formula & method & ideal work of separation [J/m2] & smallest cross-interface atomic separation [Å] & dipole potential step across the interface [eV] \\
\hline
I41/a BaMoO4(001) on P-31m BaSb2O6(10-12) & r2SCAN+rVV10 & 0.961 & 2.07 & -0.664 \\
Pn-3m SiC2N4(110) on Pnma Sb2S3(100) & r2SCAN+rVV10 & 0.35 & 2.10 & 0.02 \\